Computed values

## Hf2TiGeO8 [No. 3]
PET-MAD-S 1.6 (machine-learned potential) results
unit-cell volume (Z = 1): 149.1 Å³
volume per atom: 12.42 Å³

## ordered Hf0.75Zr0.25P [No. 156]
r2SCAN results
unit-cell volume: 145.2 Å³
number of atoms in the cell: 8
volume per atom: 18.15 Å³